Formula; Symmetry; Theory; Result
MgFeRh4Al2; P4/mmm; r²SCAN; "N_3d(EF) of Fe in states/(eV·Fe atom) 0.22; N_4d(EF) of Rh in states/(eV·Rh atom) 0.15; N_3p(EF) of Al in states/(eV·Al atom) 0.11"
Zr3Pd2Zn7; R-3m; r²SCAN; "N_4d(EF) of Zr in states/(eV·Zr atom) 1.24; N_4d(EF) of Pd in states/(eV·Pd atom) 0.22; N_3d(EF) of Zn in states/(eV·Zn atom) 0.015"
Co2Ir3Pt2; Cmmm; r²SCAN; "N_3d(EF) of Co in states/(eV·Co atom) 1.25; N_5d(EF) of Ir in states/(eV·Ir atom) 0.75; N_5d(EF) of Pt in states/(eV·Pt atom) 0.59"
La2Co2Al; C2/c; r²SCAN; "N_5d(EF) of La in states/(eV·La atom) 0.53; N_4f(EF) of La in states/(eV·La atom) 0.075; N_3d(EF) of Co in states/(eV·Co atom) 0.70; N_3p(EF) of Al in states/(eV·Al atom) 0.48"
HfPt5Au2; I4/mmm; r²SCAN; "N_5d(EF) of Hf in states/(eV·Hf atom) 0.37; N_5d(EF) of Pt in states/(eV·Pt atom) 0.57; N_5d(EF) of Au in states/(eV·Au atom) 0.18"
Ba3AuO; C2/m; r2SCAN+rVV10; "N_5d(EF) of Ba in states/(eV·Ba atom) 0.78; N_5d(EF) of Au in states/(eV·Au atom) 0.026; N_2p(EF) of O in states/(eV·O atom) 0.080"
NdCu4Au; F-43m; r²SCAN; "N_5d(EF) of Nd in states/(eV·Nd atom) 0.71; N_3d(EF) of Cu in states/(eV·Cu atom) 0.13; N_5d(EF) of Au in states/(eV·Au atom) 0.037"
MoCoNi6; Amm2; r²SCAN; "N_4d(EF) of Mo in states/(eV·Mo atom) 0.65; N_3d(EF) of Co in states/(eV·Co atom) 0.85; N_3d(EF) of Ni in states/(eV·Ni atom) 0.79"
Y2AlSi3; Fmmm; r²SCAN; "N_4d(EF) of Y in states/(eV·Y atom) 0.58; N_3p(EF) of Al in states/(eV·Al atom) 0.27; N_3p(EF) of Si in states/(eV·Si atom) 0.30"
Y4CoGe8; Pmm2; r²SCAN; "N_4d(EF) of Y in states/(eV·Y atom) 0.40; N_3d(EF) of Co in states/(eV·Co atom) 0.92; N_4s(EF) of Ge in states/(eV·Ge atom) 0.019; N_4p(EF) of Ge in states/(eV·Ge atom) 0.24"
HfVSb; I4/mmm; r²SCAN; "N_5d(EF) of Hf in states/(eV·Hf atom) 0.72; N_3d(EF) of V in states/(eV·V atom) 0.61; N_5s(EF) of Sb in states/(eV·Sb atom) 0.005; N_5p(EF) of Sb in states/(eV·Sb atom) 0.060"
TaW4Ge2Si8; I4/mmm; r²SCAN; "N_5d(EF) of Ta in states/(eV·Ta atom) 0.59; N_5d(EF) of W in states/(eV·W atom) 0.25; N_4s(EF) of Ge in states/(eV·Ge atom) 0.004; N_4p(EF) of Ge in states/(eV·Ge atom) 0.10; N_3p(EF) of Si in states/(eV·Si atom) 0.037"
Ba6Tc2ON6; R-3; r²SCAN; "N_5d(EF) of Ba in states/(eV·Ba atom) 0.22; N_4d(EF) of Tc in states/(eV·Tc atom) 1.24; N_2p(EF) of O in states/(eV·O atom) 0.028; N_2p(EF) of N in states/(eV·N atom) 0.29"
RbLi2Au2Sb2; R-3m; r2SCAN+rVV10; "N_5d(EF) of Au in states/(eV·Au atom) 0.082; N_5s(EF) of Sb in states/(eV·Sb atom) 0.015; N_5p(EF) of Sb in states/(eV·Sb atom) 0.38"
Pd7Ag5; Pmm2; r²SCAN; "N_4d(EF) of Pd in states/(eV·Pd atom) 1.00; N_4d(EF) of Ag in states/(eV·Ag atom) 0.055"
Sc4PdPt3; P4/mmm; r²SCAN; "N_3d(EF) of Sc in states/(eV·Sc atom) 0.55; N_4d(EF) of Pd in states/(eV·Pd atom) 0.22; N_5d(EF) of Pt in states/(eV·Pt atom) 0.23"